SrPuI4 (space group #12)
functional: r2SCAN+rVV10
distance to the convex hull: 58 meV atom⁻¹
cohesive energy per atom: 3.54 eV/atom
D(E_F): 0.10 per eV per atom
bare Sommerfeld coefficient: 1.38 mJ/(mol K²)
crystal density: 5.29 g/cm^3
formation energy per atom including spin-orbit coupling: -1.562 eV/atom

olivine-type CaYGaO4 (space group #62)
functional: r2SCAN
C_v(50 K): 17.5 J/(mol K)
C_v(100 K): 55.3 J/(mol K)
C_v(200 K): 110.6 J/(mol K)
C_v(298 K): 137.2 J/(mol K)
C_v(600 K): 163.1 J/(mol K)
C_v(1000 K): 170.1 J/(mol K)

MgNi2O4 (space group #88)
functional: r2SCAN+U
mean atomic volume V_at (T = 300 K): 10.03 Å^3/atom
ρ(300 K): 4.86 g/cm^3
static bulk modulus: 177 GPa
bulk modulus K at T = 0 K: 171 GPa
bulk modulus K at T = 300 K: 169 GPa
Cp at 300 K: 128.1 J/(mol K)

AgAlSiSe4 (space group I-4)
functional: r2SCAN+rVV10
vibrational contribution to the entropy at 50 K: 37.8 J/(mol K)
vibrational contribution to the entropy at 100 K: 93.8 J/(mol K)
vibrational contribution to the entropy at 200 K: 179.9 J/(mol K)
vibrational contribution to the entropy at 298 K: 240.8 J/(mol K)
vibrational contribution to the entropy at 600 K: 356.3 J/(mol K)
vibrational contribution to the entropy at 1000 K: 444.5 J/(mol K)

β-GaSe
functional: r2SCAN+rVV10
C_v(50 K): 15.8 J/(mol K)
C_v(100 K): 31.8 J/(mol K)
C_v(200 K): 43.6 J/(mol K)
C_v(298 K): 46.8 J/(mol K)
C_v(600 K): 49.2 J/(mol K)
C_v(1000 K): 49.6 J/(mol K)
experimental value: heat capacity = 48.5 J/(mol K) (298 K)

Ti2Co2NiCuIn2 (space group #115), double counting: fixed, bands: r2scan, kelvin: 600
functional: r2SCAN+DMFT at 600 K with a fixed double counting
percentage of magnetic-ion-derived states at the poorer edge of the DMFT gap E_g, reported as 0 if E_g is zero or set by a wide band: 0.00 %
electronic heat capacity coefficient by DMFT: 35.2 mJ/(mol K²)

Ca3Fe2O7 (space group #4)
functional: r2SCAN, harmonic, at constant volume
harmonic phonon specific heat C_ph at 298 K using the r2SCAN functional: 244 J/(mol K)

Mg2Cu2SnSb (space group #115)
functional: PBEsol
average linear CTE at 300 K: 15.68 10⁻⁶/K
macroscopic Grüneisen parameter at 300 K: 1.716
C_p at 300 K: 146.16 J/(mol K)
third-law entropy at 298.15 K: 203.88 J/(mol K)

TiAg2 (space group P6/mmm)
functional: r2SCAN
third-law entropy at 298.15 K: 114.78 J/(mol K)

Ba4AgO (space group Cmcm)
functional: r2SCAN
distance to the convex hull: 32 meV atom⁻¹
cohesive energy per atom: 3.30 eV/atom
D(E_F): 0.72 per eV per atom
bare Sommerfeld coefficient: 10.20 mJ/(mol K²)
crystal density: 4.14 g/cm^3

Hf2RhIr (space group #63)
functional: r2SCAN
distance to the convex hull: 43 meV atom⁻¹
cohesive energy per atom: 7.31 eV/atom
D(E_F): 0.32 per eV per atom
bare Sommerfeld coefficient: 3.00 mJ/(mol K²)
crystal density: 15.33 g/cm^3
formation energy per atom including spin-orbit coupling: -0.987 eV/atom

ZrTiGe (space group #139)
functional: PBEsol+DMFT
linear specific heat coefficient γ: 9.414 mJ/(mol K²)

a-Hf-La-Si-O (cation ratio Hf:La:Si = 58:21:21)
functional: r2SCAN+rVV10
remark: a learned potential made the glass
vibrational contribution to the entropy at 300 K: 2.41 k_B per atom
zero-point energy: 72.0 meV atom⁻¹

SrNi3Sn2 (space group #194)
functional: r2SCAN
distance to the convex hull: 47 meV atom⁻¹
cohesive energy per atom: 4.02 eV/atom
D(E_F): 0.48 per eV per atom
bare Sommerfeld coefficient: 6.78 mJ/(mol K²)
crystal density: 7.11 g/cm^3
formation energy per atom including spin-orbit coupling: -0.308 eV/atom

La2Pd3AgGe4 (space group P-4m2)
functional: r2SCAN
distance to the convex hull: 17 meV atom⁻¹
cohesive energy per atom: 4.63 eV/atom
D(E_F): 0.43 per eV per atom
bare Sommerfeld coefficient: 10.1 mJ/(mol K²)
crystal density: 8.34 g/cm^3

Zr6NiAu2 (space group #189)
functional: r2SCAN
distance to the convex hull: 61 meV atom⁻¹
cohesive energy per atom: 5.43 eV/atom
D(E_F): 1.33 per eV per atom
bare Sommerfeld coefficient: 28.17 mJ/(mol K²)
crystal density: 9.10 g/cm^3
formation energy per atom including spin-orbit coupling: -0.383 eV/atom